Fe2Ta13 in Pnnm | r²SCAN | conventional cell volume 522.0 Å³ | number of atoms in the cell 30 | volume per atom 17.40 Å³
CuCs5Sb2 in R-3m | r²SCAN | conventional cell volume (hexagonal axes, 24 atoms) 1074 Å³
PbSn2CdTe4 in Pmmm | r²SCAN | conventional cell volume (Z = 1) 254.7 Å³
double perovskite Ba2YBiO6 in Fm-3m | r2SCAN+rVV10 | conventional cell volume 632.0 Å³ | number of atoms in the cell 40 | volume per atom 15.80 Å³
CdAuYb in P-62m | r²SCAN | conventional cell volume 205.9 Å³ | number of formula units Z 3
MgCd2ZnSe4 in P-42m | PET-OMAD-S (machine-learned potential) | conventional cell volume (8 atoms) 208.9 Å³
PdCs2Se2 in Immm | mBEEF | conventional cell volume 338.1 Å³ | number of atoms in the cell 10 | volume per atom 33.81 Å³
CSi3O8 in C2/m | MACE-MPA-0 (machine-learned potential) | conventional cell volume 195.0 Å³ | number of atoms in the cell 24
Al4Ga2P5As in P3m1 | r²SCAN | conventional cell volume 249.5 Å³ | number of formula units Z 1
Rh2CrFe2LiO8 in P43212 | r2SCAN+U | conventional cell volume 584.6 Å³ | number of formula units Z 4 | volume per atom 10.44 Å³
LaAu2Si2 in I4/mmm | MS0 | conventional cell volume 190.8 Å³ | number of formula units Z 2
MgGeAs2 in Pna21 | SevenNet-l3i5 (machine-learned potential) | conventional cell volume (Z = 4) 410.1 Å³
GaNi4Er2Si3 in P4mm | PBE | conventional cell volume (10 atoms) 151.2 Å³ | volume per atom 15.12 Å³
delafossite PdCoO2 in R-3m | PBEsol | conventional cell volume (hexagonal axes, Z = 3) 121.4 Å³
CoLa5S4 in I4/m | r²SCAN | conventional cell volume (20 atoms) 521.2 Å³
Co4Sr3BaF16 in Cm | PBE+U | conventional cell volume 705.6 Å³ | number of formula units Z 2
ReMo2TiS8 in Imm2 | optB88-vdW | conventional cell volume 437.5 Å³ | number of atoms in the cell 24
IrBi2O5 in P1 | r2SCAN+rVV10 | conventional cell volume (Z = 4) 441.9 Å³
Al4Pt4Ba in I4/m | r²SCAN | conventional cell volume (18 atoms) 355.7 Å³
In3CaNaP4 in P-43m | PBE | conventional cell volume (Z = 1) 243.5 Å³